First-principles data

| formula | space group | theory | result |
|---|---|---|---|
| orthorhombic OsCoReB2 | Imm2, orthorhombic | DFT-r2SCAN | cell volume V 98.00 Å³; number of atoms in the cell 10 |
| orthorhombic MnCdO3 | Pnma, orthorhombic | DFT-r2SCAN | cell volume V (20 atoms) 203.8 Å³ |